Crystal & Symmetry & Case & Functional & Remark & Result & measured \\
\hline
Ag (001) on top of scheelite-type SrMoO$_4$ (001) & - & - & r2SCAN+rVV10 & - & interfacial distance 2.38 angstrom & - \\
TiRh2Al5 & Cm & - & optB88-vdW & doubtful: it includes the strain energy of another functional's geometry & E$_f$ -0.5 eV/atom & - \\
silver palladium telluride (AgPd$_2$Te$_4$) & #227 & - & r2SCAN+rVV10 & - & mean Bader effective charge Q$_B$ of Ag 0.06 e; mean Bader effective charge Q$_B$ of Pd -0.11 e; mean Bader effective charge Q$_B$ of Te 0.04 e & - \\
titanium niobium sulfide (TiNb$_2$S$_6$) & #12 & - & r2SCAN+rVV10 & - & electric field gradient (EFG) V$_{zz}$ at titanium nuclei -3.00 ×10²¹ V/m²; electric field gradient asymmetry η at the titanium nucleus 0.33; size of the Ti NMR quadrupolar coupling C$_Q$ 17.9 MHz; highest Ti NQR frequency 3.80 MHz; electric field gradient (EFG) V$_{zz}$ at niobium nuclei -6.51 ×10²¹ V/m²; electric field gradient asymmetry η at the niobium nucleus 0.13 & - \\
amorphous Hf45Sr22Ta22Ti11 oxide & - & - & r2SCAN with HSE06's shift & a learned potential made the glass & computed Tauc gap energy E$_T$ 4.754 eV; optical constant n at 633 nm 2.029 & - \\
TaSeS & #156 & - & r2SCAN+rVV10 & - & wavelength at the reflectance minimum 400 nm; R$_{min}$ at the reflectivity dip 21 % & - \\
Zn$_2$GeO$_4$ & #148 & using the r²SCAN-relaxed structure & PBE0 & - & computed smallest valence-to-conduction band separation at the same k-point 4.79 eV & band gap = 4.68 eV \\
hafnium zirconium niobium nitride (Hf$_3$Zr$_2$NbN$_6$) & #12 & - & DFT-r2SCAN & - & DOS at E$_F$ 0.28 per eV per atom & - \\
kesterite Cu2ZnGeS4 & I-4 & on the r2SCAN structure & B3LYP & - & computed band gap 2.2 eV & optical gap = 1.85 eV (kesterite, powder, 298 K, direct-transition Tauc plot, synthesized with 5% sulfur excess, diffuse reflectance) \\
Li$_2$Ga$_2$STe$_3$ & #5 & - & optB88-vdW & - & computed minimum direct band gap 1.814 eV & - \\
perovskite DyCoO$_3$ & - & - & r2SCAN+U & - & E$_f$ -2.6 eV/atom & - \\
Ti$_6$NbMo$_2$ intermetallic & #164 & - & DFT-r2SCAN & - & E$_f$ 0.0 eV/atom & - \\
strontium lanthanum manganese germanide (SrLa$_2$Mn$_6$Ge$_6$) & #139 & - & DFT-r2SCAN & metallic, and in good metals electrons carry most of the heat & B/G 1.36; compressional wave velocity 4.76 km s⁻¹; S-wave velocity V$_S$ 2.90 km s⁻¹; average sound velocity 3.20 km s⁻¹; T$_D$ 352 K; minimal lattice thermal conductivity (k$_{min}$) 0.80 W m⁻¹ K⁻¹ & - \\
Ru$_4$RhPt$_3$ intermetallic & #99 & (110) face, 9.5 Å slab & DFT (LDA) & - & near-Fermi-level density of states (DOS, window half-width ≈ 0.2 eV) 1.308 states/eV per atom & - \\
MgZn4S4Se & Imm2 & Ga substituting for Mg, 1 in 5 & PBEsol+D3 & - & total spin moment m$_s$ of the cell 0.910 μ_B; maximum site-projected spin moment 0.272 μ_B & - \\
BaAl$_2$ intermetallic & #12 & - & DFT-r2SCAN & - & 450 nm reflectance 53 %; 550 nm reflectance 49 %; 633 nm reflectance 46 %; 650 nm reflectance 46 % & - \\